Compound	Symmetry	Functional	Result
monoclinic Pd$_{8}$SnTe$_{2}$	Cm	r2SCAN	volume of the conventional unit cell 379.7 Å³; number of formula units Z 2
tetragonal NaIF	I4/mmm	HSE06	volume of the conventional unit cell 292.7 Å³; number of atoms in the cell 12
Ni2AuIn	Pm-3m	PBEsol	volume of the conventional unit cell 226.7 Å³; number of atoms in the cell 16
hexagonal Y$_{6}$GaSb$_{2}$	P-62m	PET-OMat-S (machine-learned potential)	volume of the conventional unit cell 251.3 Å³; number of atoms in the cell 9
monoclinic Pb$_{4}$S$_{3}$Te	C2/m	CHGNet 0.3.0 (machine-learned potential)	volume of the conventional unit cell 467.8 Å³; number of formula units Z 2
tetragonal BaO$_{2}$	-	PET-MAD-S 1.6 (machine-learned potential)	volume of the conventional unit cell 98.91 Å³; number of atoms in the cell 6
zinc-blende GaSb	F-43m	r²SCAN+SOC	volume of the conventional unit cell 230.6 Å³; number of formula units Z 4
orthorhombic YNi$_{5}$Si$_{3}$	Cmcm	r2SCAN	volume of the conventional unit cell (36 atoms) 482.4 Å³
monoclinic Ca$_{4}$CuNi$_{3}$Si$_{8}$	C2/m	r2SCAN	volume of the conventional unit cell (Z = 2) 558.8 Å³; volume per atom 17.46 Å³
orthorhombic Ca$_{10}$Ge$_{16}$B$_{6}$O$_{51}$	Pba2	r2SCAN	volume of the conventional unit cell (166 atoms) 1884 Å³
monoclinic K$_{2}$Ti$_{2}$O$_{5}$	C2/m	r2SCAN	volume of the conventional unit cell 280.4 Å³; number of formula units Z 2
tetragonal SrBe$_{2}$PAs	I4mm	r2SCAN	volume of the conventional unit cell 177.1 Å³; number of formula units Z 2